DFT results

Hg4STe3 (P-4m2), point defect Zn_Hg (next to 4 Te), on 1 of 16 sublattice sites; r2SCAN meta-GGA; substitution energy: -0.71 eV
spinel CdCr2O4 (Fd-3m); r2SCAN+U; effective valence band density of states (300 K): 1e+21 per cm³; energy offset ΔE to the next same-spin valence band: 0.00 eV; ΔE to VB top of opposite spin: 1.23 eV
Al5CoCuLa (Imm2); r2SCAN meta-GGA; PDOS(E_F) of lanthanum 5d orbitals per eV per atom of La: 0.47; PDOS(E_F) of lanthanum 4f orbitals per eV per atom of La: 0.095; PDOS(E_F) of cobalt 3d orbitals per eV per atom of Co: 0.79; PDOS(E_F) of copper 3d orbitals per eV per atom of Cu: 0.076; PDOS(E_F) of aluminum 3p orbitals per eV per atom of Al: 0.22
Ba3SiO5 (I4/mcm), Al on Si's site; r2SCAN with HSE06 band edges (remark: further charges may be stable); number of unpaired spins in charge state 0: 1; number of unpaired spins in charge state -1: 0.00
Nb4O15Sr5 (P-3c1); r2SCAN0; E_form: -3.24 eV per atom
Ba2In2Pt (C2/m); r2SCAN meta-GGA; width of the hyperbolic region: 0.00 eV; average interband ε₂ between 800 and 2500 nm: 26
KLu5S8 (C2/m); r2SCAN+rVV10; average K Bader charge: 0.88 e; average Lu Bader charge: 1.97 e; average S Bader charge: -1.34 e
Ca2GaNiRh (Imm2); r2SCAN meta-GGA; rigidity modulus: 32.9 GPa; elastic modulus: 85.8 GPa; Poisson's ratio (μ): 0.30; ρ_calc: 5.25 g/cc; bulk modulus under hydrostatic loading: 71.4 GPa; universal anisotropy index (5G_V/G_R + K_V/K_R − 6): 0.37
Br2Ti (P-3m1); r2SCAN+U+rVV10; average Ti Bader charge: 1.46 e; average Br Bader charge: -0.73 e
zinc-blende BeS (F-43m), holes; r2SCAN with spin–orbit coupling; largest ratio of power factor to scattering time at 300 K: 18 ×10¹⁰ W/(m K² s); largest ratio of power factor to scattering time at 600 K: 53 ×10¹⁰ W/(m K² s); largest ratio of power factor to scattering time at 900 K: 93 ×10¹⁰ W/(m K² s)
Sr8Ga3N8 (C2/m); r2SCAN meta-GGA; average Sr Bader charge: 1.43 e; average Ga Bader charge: 0.91 e; average N Bader charge: -1.77 e
HfO4Zr (Pc), Mg_Hf–W_Hf complex, chemically ordered alloy; HSE06 hybrid DFT (remark: some electrons of Mg_Hf–W_Hf(-6) may be the host's own; Mg_Hf–W_Hf(-6) may not be converged; shallow levels aren't counted); lower limit of the stable charge-state range: -6 e
Ag2HgSnSe3S (Cm); r2SCAN with spin–orbit coupling (remark: The undoped crystal's own electrons and holes change the coefficient by 10 μV/K or more up to 10¹⁸ per cm³ at 300 K, up to 10¹⁹ at 600 K and up to 10²⁰ at 900 K, and the second set's often at heavier doping and lower temperature too. Those values, of which some even have their sign reversed, hang on the gap, and on giving electrons and holes the same relaxation time. r2SCAN usually makes a gap too narrow. HSE06 gives these bands a gap of 0.57 eV); undoped Seebeck coefficient at 300 K: -173 uV/K; undoped Seebeck coefficient at 600 K: -93 uV/K; undoped Seebeck coefficient at 900 K: -69 uV/K
Fe5Ga3Si2 (Cmcm); r2SCAN meta-GGA; plasma frequency: 3.22 eV; RMS Fermi velocity: 3.43 ×10⁵ m/s; ρ·λ: 18.1 ×10⁻¹⁶ Ω m²; minimum plasma energy ħω_p: 1.94 eV; largest principal plasma frequency: 4.37 eV; product of resistivity and electron mean free path along the most favourable axis: 11.0 ×10⁻¹⁶ Ω m²
I41/amd Sn(110)/F-43m BN(110); r2SCAN+rVV10 with HSE06 band edges (remark: this method failed a lab check: a barrier's change between two metals on one substrate); n-type Schottky barrier: 2.74 eV; p-type Schottky barrier: 3.06 eV
AuLiO2Te2Y2 (P-4m2), uniaxially strained by +2.4% along [100], zero transverse strain; HSE06 hybrid DFT; lowest optical phonon frequency at Γ (imaginary shown as negative): 29.19 cm^-1